DFT results

compound, space group, method, result
Ti2AlN, #194, vdW-DF2, volume of the conventional unit cell (8 atoms) 110.2 Å³; volume per atom 13.78 Å³
NbWS3Te, #156, rev-vdW-DF2, volume of the conventional unit cell (6 atoms) 121.1 Å³
LiPSe2, #7, r2SCAN meta-GGA, volume of the conventional unit cell 344.5 Å³; number of atoms in the cell 16
TiWGa6, #12, PET-MAD-S 1.6 (machine-learned potential), volume of the conventional unit cell 239.0 Å³; number of atoms in the cell 16